Calculated properties

monoclinic LiSbSe2 in Cm, #8
functional: PET-MAD-S 1.6 (machine-learned potential)
volume of the unit cell (8 atoms): 195.2 Å³
volume per atom: 24.40 Å³

LuZnSbO in P4/nmm
functional: GGA-PBEsol
unit cell volume: 147.2 Å³
number of atoms in the cell: 8

tetragonal Cs2MnFeAs2 in P-4m2, #115
functional: r2SCAN+rVV10
unit cell volume (Z = 1): 163.3 Å³
volume per atom: 27.22 Å³

trigonal LaUTiO6 in P-31c, #163
functional: r2SCAN+U
unit cell volume: 263.9 Å³
number of formula units Z: 2

FePa(PO4)2 in P-1
functional: r2SCAN+U
unit cell volume (12 atoms): 152.6 Å³

FeB-type YNi in Pnma
functional: SevenNet-l3i5 (machine-learned potential)
conventional cell volume: 162.0 Å³
number of atoms in the cell: 8

hexagonal LiRuAs in P-62m, #189
functional: DFT-LDA
unit cell volume (Z = 3): 123.8 Å³
volume per atom: 13.76 Å³

rhombohedral Ag3Sn4 in R-3m, #166
functional: WC
unit cell volume (hexagonal axes): 499.3 Å³
number of atoms in the cell: 21

Pb3Mg3Se5Te in P3m1
functional: GGA-PBEsol
cell volume (12 atoms): 394.7 Å³

tetragonal InRuO4 in I41md, #109
functional: r2SCAN meta-GGA
unit cell volume: 282.5 Å³
number of formula units Z: 4
volume per atom: 11.77 Å³

monoclinic Na2NiPdF6 in P21/c, #14
functional: r2SCAN+U
conventional cell volume (20 atoms): 237.6 Å³

rhombohedral Nb2Co3Sn2 in R3m, #160
functional: PET-OMat-S (machine-learned potential)
cell volume (hexagonal axes, Z = 3): 338.2 Å³